1. RhSm₂Ca₅ (No. 12), wavelength: 633, thickness: 10: PBEsol least plasma energy over polarisations 1.94 eV, ratio of the second-greatest to the greatest of the three principal plasma energies 0.97, reflectance at 633 nm 58 %, plasmonic quality −ε1/ε2 at 633 nm 0.64, lightness L* 78, redness a* 2
2. ordered Mg₀.₁₂₅Cd₀.₈₇₅Te (No. 216), tellurium self-interstitial, growth conditions giving the lowest defect formation energy: r2SCAN+rVV10 with HSE06 band edges formation energy with Fermi level at valence band top (charge +2) 1.31 eV, formation energy with Fermi level at valence band top (charge +1) 1.50 eV, formation energy with Fermi level at valence band top (charge 0) 1.89 eV
3. AlGa₆P₄As₃ (No. 44), neutral gallium vacancy (site 5 of 6), relative to the pure elements, supercell of 28 atoms: r²SCAN formation energy 4.3 eV
4. pyrite-type PtSb₂ (No. 205): r²SCAN field gradient Vzz (Sb) 5.97 ×10²¹ V/m², field gradient's asymmetry (Sb) 0.00, quadrupole coupling size (Sb) 78.4 MHz, highest NQR line (Sb) 23.5 MHz
5. Zr₃CS₃ (No. 11): r²SCAN states at the Fermi level 0.22 per eV per atom
6. Pt2InSn2 (P63/mmc), 119Sn Mössbauer spectrum: r²SCAN isomer shift against CaSnO3 or SnO2 (Sn) 1.90 mm/s, quadrupole splitting (Sn) -0.06 mm/s, field gradient Vzz (Sn) 0.75 ×10²¹ V/m², field gradient's asymmetry (Sn) 0.00
7. monoclinic HfO2 (P21/c), C on O's site next to Sn on Hf's site: HSE06 binding energy (positive if they attract) (Fermi level at mid-gap) 1.22 eV, binding energy (positive if they attract) (between neutral defects) 0.89 eV
8. ordered Mg₀.₄Cd₀.₆S (No. 160), +1.5% isotropic strain within the (0001) plane: rev-vdW-DF2 calculated smallest direct gap 1.532 eV
9. Na2Sc2Sb2O (I4/mmm): r²SCAN interband ε2 (0.5 eV) 7.4, interband ε2 (0.75 eV) 6.6, interband ε2 (1 eV) 6.4, interband ε2 (1.25 eV) 5.8, interband ε2 (1.5 eV) 5.6, interband ε2 (2 eV) 7.5
10. SrSO₄ (No. 63): r²SCAN elastic constant (C44) 23.8 GPa, elastic constant (C55) 6.1 GPa, elastic constant (C66) 17.5 GPa
11. ordered Hf₀.₅Zr₀.₅O₂ (No. 7), aluminum–magnesium defect pair (Al_Zr–Mg_Hf), chemically ordered alloy: r²SCAN (remark: the host may rearrange around Al_Zr–Mg_Hf(-1); Al_Zr–Mg_Hf can rearrange into a lower defect) metastable transition level above valence band (-1/-2) 0.63 eV
12. La₆CaSe₈ (No. 225): r2SCAN+rVV10 unscreened plasma energy of free electrons 3.81 eV, lowest plasmon 1.60 eV, width of clear window above plasmon 0.00 eV, sunlight absorbed by an opaque piece 65 %, daylight through a 10 nm film 78 %, mean interband ε2 from 800 to 2500 nm 1.7
13. I4/mmm In(101) on Pm-3m CsPbCl3(110), fit 3: r2SCAN+rVV10 shortest distance across 2.84 Å, interface dipole 0.000723 eV
14. a-Si₀.₅₉Al₀.₄₁OxNy (N/(N+O) = 0.49): r2SCAN+rVV10 (remark: a learned potential made the glass) electronic dielectric constant 3.29, static dielectric constant 7.52
15. SnGeO3 (R3m): HSE06 calculated band gap 0.0 eV
16. SnBeP₂ (No. 122), (101)-oriented surface: r²SCAN surface energy 1.0 J/m²